DFT results

Crystal  Symmetry  System  Theory  Remark  Result  measured
Ca2HfZrO6  C2/m  -  r²SCAN+D3(BJ)  -  hole eff. mass (directional harmonic avg.) 0.959 m_0; formation energy referenced to the Cmcm phases of CaZrO3 and CaHfO3 0.345 meV per atom  -
Na3Zn2RuO6  C2/m  -  r²SCAN shifted to the HSE06 gap  -  n(0) 2.21; optical dielectric constant 4.91; real refractive index (589 nm) 2.45; Δn (long-wavelength limit) 0.319; optical anisotropy Δn (589 nm) 0.518; direct-transition absorption onset at α = 1 × 10⁴ cm⁻¹ 2.54 eV  -
La2Rh3GeSi4  P-4m2  -  r²SCAN  -  nearest-neighbour Rh–Si distance 2.39 Å; nearest-neighbour Ge–Si distance 2.54 Å; nearest-neighbour La–Si distance 3.22 Å  -
(110) Sc4Zr5 surface  I4/mmm  13.5 Å film  HISS  -  work function 2.9 eV  -
CaB6O10  P2_1/c  at 300 K  r²SCAN  -  κ_ph 2.2 W/mK; isotopically pure lattice thermal conductivity 2.2 W/mK; lattice thermal conductivity of a polycrystal with 100 nm grains 1.9 W/mK; phonon thermal diffusivity 1.0 mm²/s; C_V per unit volume 2.08 MJ/(m³ K); C_v-weighted anharmonic phonon linewidth as % of frequency 2.1  -
interface between amorphous Al0.6La0.4O1.5 and 4H-SiC  -  -  dielectric-dependent PBE0  a learned potential made the glass  theoretical dielectric film band gap (E_g) 6.324 eV  -
Sr2Mg3Ga2  C2/m  -  r²SCAN  -  N(E_F) 0.50 per eV per atom  -
CaZn3Sn4O12  Im-3  -  r²SCAN  -  band gap E_g neglecting spin-orbit coupling (r2SCAN) 2.02 eV  -
ZnInAsSe  R3m  -  AMSET (on r²SCAN's bands)  -  electron mobility (μ_e) of the cell's absorber 1577.7 cm²/(V s); μ_p in the cell 193.6 cm²/(V s)  -
Sr2CuAtO6  I4/m  -  r²SCAN+U  -  copper 3d occupation number per atom 9.2; normalized first moment of the occupied Cu 3d projected density of states about E_F -3.96 eV; astatine 6p occupation number per atom 1.8; normalized first moment of the occupied At 6p projected density of states about E_F -6.66 eV; oxygen 2p occupation number per atom 5.1; normalized first moment of the occupied O 2p projected density of states about E_F -3.11 eV  -
La3Pd2CuIn3  P-62m  -  r²SCAN  -  principal component of the electric field gradient at the lanthanum site -6.92 ×10²¹ V/m²; lanthanum electric field gradient (EFG) asymmetry parameter 0.81; abs(C_Q) for La 34.5 MHz; highest La NQR frequency 6.87 MHz; principal component of the electric field gradient at the palladium site 15.3 ×10²¹ V/m²; palladium electric field gradient (EFG) asymmetry parameter 0.00  -
Cs3TlTh2Te6  C2/m  -  r²SCAN+rVV10  -  energy offset between the first and second valence bands 0.30 eV  -
NaAgFeBr5  C2/c  -  r²SCAN+U+rVV10  -  net spin moment 0.0 μ_B/atom  -
defect chalcopyrite CdGa2Se4  I-4  holes  r²SCAN+SOC  -  highest power factor normalised by the relaxation time at 300 K 11 ×10¹⁰ W/(m K² s); highest power factor normalised by the relaxation time at 600 K 31 ×10¹⁰ W/(m K² s); highest power factor normalised by the relaxation time at 900 K 47 ×10¹⁰ W/(m K² s)  -
Ba5Sn2Te2  Cmce  -  r²SCAN+rVV10  -  cell volume per atom 41 Å³/atom  -
La2AgSn  Fm-3m  -  r²SCAN  -  interband contribution to ε_2 at 0.5 eV 52; interband contribution to ε_2 at 0.75 eV 34; interband contribution to ε_2 at 1 eV 17; interband contribution to ε_2 at 1.25 eV 22; interband contribution to ε_2 at 1.5 eV 26; interband contribution to ε_2 at 2 eV 19  -
Ba3ZnB5O10(PO4)  Pmn2_1  -  r²SCAN  -  nearest-neighbour B–O distance 1.34 Å; nearest-neighbour P–O distance 1.54 Å; nearest-neighbour Zn–O distance 1.94 Å; nearest-neighbour Ba–O distance 2.58 Å  -
GeSi11  P3m1  -  PBEsol  -  heat of formation 0.0 eV atom⁻¹  -
(110) LaSiAs3 surface  Pna2_1  -  r²SCAN  perhaps lowered by a distortion  surface energy σ 0.6 J/m^2  -
(001) BaIr2P2 surface  I4/mmm  terminated by half a layer of Ba, with P beneath  r²SCAN  -  surface energy σ 0.7 J/m^2  -
MoSI  F-43m  -  r²SCAN  -  electron DOS effective mass 1.4 m_0; effective density of states in the conduction band at 300 K 4.1e+19 per cm³; E_CB2 − E_CB1 0.58 eV; m_h 6.2 m_0; DOS effective mass m*_DOS (holes) 10 m_0; N_v at 300 K 7.9e+20 per cm³  -
BaLu2O4  Cmcm  at 300 K  r²SCAN  -  lattice contribution to the thermal conductivity parallel to a 10 W/mK; LTC along the b-axis 6.3 W/mK; lattice thermal conductivity κ_l in the c direction 6.1 W/mK  -
Cd2SeTe  P3m1  -  r²SCAN+D3(BJ)  -  cell volume per atom 31 Å³/atom  -
Mg3TeO6  R3  oxygen interstitial  r²SCAN with HSE06 band edges  -  double donor level (+2/+1) above E_v 0.70 eV; double donor level (+2/+1) below E_c 4.33 eV; donor level (+1/0) above E_v 1.36 eV; donor level (+1/0) below E_c 3.67 eV; acceptor level (0/-1) above E_v 4.20 eV; acceptor level (0/-1) below E_c 0.84 eV  -
Ag2CuSbS4  I-42m  -  r²SCAN  -  cell volume per atom 22 Å³/atom  -
(112) Nb2AuSn surface  I4/mmm  Nb2AuSn-terminated, with Nb2AuSn beneath  r²SCAN  -  Δz of surface Nb (positive away from the slab center) -0.13 Å; Δz of surface Sn (positive away from the slab center) 0.36 Å; Δz of surface Au (positive away from the slab center) -0.04 Å  -
SrPdSbO6  P312  -  r²SCAN  -  interband contribution to ε_2 at 0.5 eV 8.8; interband contribution to ε_2 at 0.75 eV 7.9; interband contribution to ε_2 at 1 eV 2.7; interband contribution to ε_2 at 1.25 eV 1.4; interband contribution to ε_2 at 1.5 eV 0.87; interband contribution to ε_2 at 2 eV 0.37  -
NaLiGeF6  P312  -  PBEsol  without LO-TO splitting  maximum zone-center phonon frequency (no LO-TO splitting) 588 cm-1  -
ZrTa2Fe3  P4/mmm  -  PBEsol+DMFT  -  largest local d moment surviving at long times in the paramagnet 0.698 Bohr magnetons; instantaneous d-shell moment (maximum over sites) 1.827 Bohr magnetons; ratio of the quasiparticle effective mass to the band mass 1.935  -
C15 YFe2  -  -  r²SCAN  -  interband contribution to ε_2 at 0.5 eV 58; interband contribution to ε_2 at 0.75 eV 37; interband contribution to ε_2 at 1 eV 31; interband contribution to ε_2 at 1.25 eV 30; interband contribution to ε_2 at 1.5 eV 26; interband contribution to ε_2 at 2 eV 24  -
C15 MgCu2  -  -  PBEsol  -  elastic shear modulus 37 GPa; E 98 GPa  shear modulus = 36 GPa (Voigt average from measured stiffnesses)
CaIr3Ge7  R-3c  -  r²SCAN  -  CIELAB lightness L* 75; CIELAB a* 0.00; b* 0.00; CIELAB chroma 0.00  -